Simulation summary

## ScMo2O6 [P42/mnm, tetragonal]
DFT (r2SCAN) results
maximum local magnetic moment: 0.85 μ_B
saturation magnetic polarisation Js: 0.34 T
abs((N_↑ − N_↓)/(N_↑ + N_↓)) at EF: 100 %
FM stabilisation energy against the most favourable competing order: 34 meV per magnetic atom

## CaNi4Al8 [C2/m, monoclinic], neutral vacancy on the Al sublattice (14-fold site), 26-site supercell
DFT (LDA) results
density of states within about 0.4 eV of the Fermi energy: 0.390 states/eV per atom

## In3Al3P5Sb [Cm]
hybrid DFT (HSE06) results
lowest optical phonon frequency at Γ (imaginary shown as negative): 54.31 1/cm

## ScPd12Bi3 [P4/mmm, tetragonal]
DFT (r2SCAN) results
plasma energy: 2.93 eV
root-mean-square Fermi velocity: 3.13 ×10⁵ m/s
resistivity–mean free path product (ρλ): 20.8 ×10⁻¹⁶ Ω m²
minimum plasma energy ħω_p: 1.72 eV
maximum plasma energy ħω_p: 3.38 eV
product of resistivity and electron mean free path along the most favourable axis: 16.1 ×10⁻¹⁶ Ω m²

## Li2Pt2Ga [Immm, orthorhombic]
mBEEF results
remark: doubtful: it includes the strain energy of another functional's geometry
heat of formation: -0.70 eV/atom

## NiSc2TiO6 [R3, rhombohedral]
r2SCAN+U results
average electron effective mass: 6.20 m_0

## SrZnBi2 [I4/mmm, tetragonal], n-type conduction
HSE06 + spin-orbit coupling results
largest ratio of power factor to scattering time at 300 K: 74 ×10¹⁰ W/(m K² s)
largest ratio of power factor to scattering time at 600 K: 130 ×10¹⁰ W/(m K² s)
largest ratio of power factor to scattering time at 900 K: 130 ×10¹⁰ W/(m K² s)

## Mg2Ag5Zn5 [C2/m, monoclinic]
DFT (r2SCAN) results
real part of the dielectric function at 633 nm: -16
ε2 at 633 nm: 17

## Bi2O2Se [I4/mmm, tetragonal], sheared by +2.25% between the [001] and [100] axes
HISS+SOC results
calculated minimum vertical band gap: 1.778 eV

## CsSbPo2 [P21/c, monoclinic], Ba at the Cs position
DD-RSH-CAM results
charge-state transition level (+/0) referenced to the VBM: 0.84 eV
charge-state transition level (+/0) under the CBM: 0.00 eV

## NbVB [I4/mmm, tetragonal]
DFT (r2SCAN) results
real part of the dielectric function at 633 nm: 2.2
ε2 at 633 nm: 25

## C12H20N4O12P4 [P-1, triclinic]
r2SCAN+rVV10 results
mean atoms-in-molecules (AIM) charge on C: 0.22 e
mean atoms-in-molecules (AIM) charge on H: 0.29 e
mean atoms-in-molecules (AIM) charge on P: 3.85 e
mean atoms-in-molecules (AIM) charge on O: -1.56 e
mean atoms-in-molecules (AIM) charge on N: -1.28 e

## Pb2IF3 [Cmcm, orthorhombic]
r2SCAN shifted to the HSE06 gap results
refractive index n along [100] at λ = 589 nm: 2.14
index of refraction for b-polarized light (589 nm): 2.03
refractive index nc at 589 nm: 2.12

## ScPd2Ag [P4/mmm, tetragonal]
DFT (LDA) results
density of states within about 0.2 eV of the Fermi energy: 0.356 states/eV per atom
mean magnitude of the group velocity on the Fermi surface: 2.342 10⁵ m/s

## Sc4FeGa3 [P4/mmm]
MS1 results
calculated VBM–CBM gap: 0.00 eV

## LaEuAg2Cu2Ge4 [C222, orthorhombic]
SevenNet-0 (machine-learned potential) results
heat of formation: -0.45 eV/atom